Simulation summary

r²SCAN + spin-orbit coupling predicts that electrons in Pr₂BiN (space group No. 129) (remark: The undoped crystal's own electrons and holes change the coefficient by 10 μV/K or more up to 10²⁰ per cm³ at 300 K, up to 10²⁰ at 600 K and up to 10²¹ at 900 K, and the second set's often at heavier doping and lower temperature too. Those values, of which some even have their sign reversed, hang on the overlap, and on giving electrons and holes the same relaxation time. r2SCAN can close a real gap. In the DFT code and without spin-orbit coupling, HSE06 gives these bands no gap) has a Seebeck coefficient at 300 K (doping 1e+18 per cm³) of 7 μV/K, a Seebeck coefficient at 300 K (doping 1e+19 per cm³) of 7 μV/K, a Seebeck coefficient at 300 K (doping 1e+20 per cm³) of 5 μV/K and a Seebeck coefficient at 300 K (doping 1e+21 per cm³) of -26 μV/K. r²SCAN+U+rVV10 gives KCaFeCl₅ (space group No. 15) a distance to the next valence band of its spin of 0.00 eV. PBEsol+SOC gives Y2Ir2In (space group Immm) a density of states within about 0.2 eV of the Fermi level of 0.697 states/eV per atom. r2SCAN meta-GGA predicts that KPt₆AgB₂ (space group No. 191) has an electrons per atom (filled shells, B 2p) of 2.5 and a band centre from the Fermi level (filled shells, B 2p) of -5.31 eV. HSE06 hybrid DFT gives AlCl₄ (space group No. 2) a calculated least direct gap of 4.55 eV and a calculated band gap with spin-orbit coupling of 4.49 eV. r²SCAN+rVV10 with HSE06 band edges predicts that a Ga monovacancy in HgGa₄Sb₄Te (space group No. 160) (3a site, fractional coordinates 0, 0, 0.2, growth limit where the defect forms most readily) has a formation energy with Fermi level in mid gap of 1.80 eV. r2SCAN meta-GGA gives Ti₄CoCu (space group No. 123) a field gradient Vzz (Co) of -0.58 ×10²¹ V/m², a field gradient's asymmetry (Co) of 0.00, a quadrupole coupling size (Co) of 5.91 MHz, a highest NQR line (Co) of 1.27 MHz, a field gradient Vzz (Cu) of -3.92 ×10²¹ V/m² and a field gradient's asymmetry (Cu) of 0.00. r²SCAN with HSE06 band edges gives O on S's site in FePS (space group P21/c) (remark: further charges may be stable) a transition level above valence band (+2/+1) of 0.60 eV, a transition level below conduction band (+2/+1) of 0.59 eV, a transition level above valence band (+1/0) of 0.65 eV, a transition level below conduction band (+1/0) of 0.55 eV, a transition level above valence band (0/-1) of 0.86 eV and a transition level below conduction band (0/-1) of 0.34 eV. HSE06 hybrid DFT gives a Nb₂MoGa₂(100) slab (space group No. 127) (6.7 Å thin film) (remark: doubtful: it includes the strain energy of another functional's geometry) a surface energy of 2.7 J/m2. vdW-DF predicts that FeSnF6 (space group R-3) has a density of states within about 0.2 eV of the Fermi level of 0.534 states/eV per atom, a spin polarisation near the Fermi level of -91.74 % and a largest spin moment on one atom of 3.837 μB. derived from AMSET without the carriers' screening of phonons (r²SCAN's bands fitted to HSE06's, with spin-orbit coupling), and from the phonons' Boltzmann equation (r²SCAN+rVV10) gives rhombohedral Al4C3 (space group R-3m) a peak figure of merit with electrons at 300 K for the calculated lattice of 0.0164. r2SCAN meta-GGA predicts that La2Ir2Si2C (space group C2/m) has a permittivity at 633 nm (ε1) of 6.2 and a permittivity at 633 nm (ε2) of 16. r²SCAN with HSE06 band edges gives F on O's site in TlCd(NO2)3 (space group R3) (site 9b at 0.0 0.77 0.29, in equilibrium with the phases into which the crystal would decompose) (remark: further charges may be stable) a formation energy with Fermi level in mid gap of 1.86 eV. r2SCAN meta-GGA gives VW₃Mo₂ (space group No. 65) a states at Fermi level with spin-orbit coupling of 0.45 per eV per atom. r2SCAN meta-GGA predicts that the (110) surface of CaHf4Zn5 (space group P4/mmm) (4.7 Å film) has a mean distance to the nearest neighbour of 2.786 Å, a distance between the film's outermost nuclei of 3.011 Å and a shortest distance between two atoms of 2.672 Å. r²SCAN+U gives GaMoO₃ (space group No. 15) a distance to the next valence band of its spin of 0.00 eV. r2SCAN meta-GGA gives YScAg₂ (space group No. 123) a nearest neighbours (Sc–Ag) of 3.05 Å and a nearest neighbours (Y–Ag) of 3.05 Å. r2SCAN meta-GGA gives AgIn₃Sn₂ (space group No. 65) a resistivity times mean free path along worst axis of 16.4 ×10⁻¹⁶ Ω m². r²SCAN+D3(BJ)-ATM predicts that a neutral N monovacancy in LaRuNAs (space group No. 129) (32-site supercell) has a density of states within about 0.4 eV of the Fermi level of 0.436 states/eV per atom. In the lab, Al4SiO8 (2:1 mullite, Pbam) shows a refractive index of 1.66 (approximate average index). r2SCAN meta-GGA gives Al₄SiO₈ (space group No. 12) a mean electronic relative permittivity of 2.907 and a long-wavelength refractive index (mean over directions) of 1.705. r2SCAN meta-GGA predicts that the (001) surface of Sc2Ti3Ge4 (space group P21/c) has a surface energy of 1.7 J/m2. r²SCAN+rVV10 predicts that Ga₂AsP(100) [zincblende (110)] with a NbGe₂(101̄0) overlayer has a shortest distance across of 2.36 Å and an interface dipole of -0.88 eV. r2SCAN meta-GGA predicts that TiTa₄W₅ (space group No. 123) (remark: metallic, and in good metals electrons carry most of the heat) has a bulk over shear modulus of 3.71, a longitudinal sound speed of 4.42 km/s, a transverse sound speed of 1.97 km/s, a mean sound speed of 2.22 km/s, a Debye temperature of 259 K and a minimum lattice thermal conductivity of 0.71 W/(m K). r2SCAN meta-GGA predicts that Y₃Au₃Sb₄ (space group No. 220) (temperature: 600 K) has a cubic forces at classical thermal displacements percent of harmonic of 28, a four phonon percent of heat carrying phonons scattering of 10 and a tunnelling percent of conductivity of 21. r²SCAN+rVV10 gives BaCa₂Te₃ (space group No. 164) a hole mass (in the ab plane) of 0.68 m_e and a hole mass (along c) of 0.41 m_e. r²SCAN+rVV10 with HSE06 band edges gives Cu₃TaSe₄(110)/Si(110), lattice match 2 a valence offset (film less substrate) of -0.832 eV and a conduction offset (film less substrate) of 0.447 eV. r2SCAN meta-GGA gives Ag₂Cu₂TiS₄ (space group No. 121) (remark: without LO-TO splitting) a top optical phonon of 427 cm-1. r²SCAN+rVV10 gives a sheet of BaPb₂C₂O₆F₂ (space group No. 166) (2-layer slab) a cleavage energy of 0.5 J/m2. DFT (PBEsol) predicts that L12 NiPt3 (space group Pm-3m) has a volume of 14 Å³/atom. HSE06 hybrid DFT predicts that CdHgSeS (space group No. 9) has a hole mass (harmonic mean over directions) of 0.216 m_e and an energy of mixing from CdHgSe2 and CdHgS2 in the I-42d structure of 3.208 meV/atom. r²SCAN+rVV10 predicts that Ce₃Au₂Sb₃ (space group No. 194) has a states at the Fermi level per eV per atom of its element (Ce 5d) of 0.061, a states at the Fermi level per eV per atom of its element (Ce 4f) of 0.66, a states at the Fermi level per eV per atom of its element (Au 5d) of 0.012, a states at the Fermi level per eV per atom of its element (Sb 5s) of 0.003 and a states at the Fermi level per eV per atom of its element (Sb 5p) of 0.017. r2SCAN meta-GGA predicts that TiRuPt (space group No. 8) has an interband ε2 (0.5 eV) of 65, an interband ε2 (0.75 eV) of 42, an interband ε2 (1 eV) of 41, an interband ε2 (1.25 eV) of 40, an interband ε2 (1.5 eV) of 39 and an interband ε2 (2 eV) of 37.